La1 Pd1 Si2 Zn1 in I4̄m2 | anisotropic Eliashberg theory in r²SCAN | superconducting temperature by anisotropic Eliashberg theory in r2SCAN, with any correction for spin-orbit coupling 0.0 K
Ag3 Al5 in Cm | anisotropic Eliashberg theory in r²SCAN | superconducting temperature by anisotropic Eliashberg theory in r2SCAN, with any correction for spin-orbit coupling 0.0 K
C3 Nb2 Zr1 in Immm | anisotropic Eliashberg theory in r²SCAN | superconducting temperature by anisotropic Eliashberg theory in r2SCAN, with any correction for spin-orbit coupling 9.6 K